alpha-silver antimony disulfide [C2/c] was studied in perturbation theory for the dielectric response (r²SCAN), where its electronic permittivity behind the polarons equals 9.25.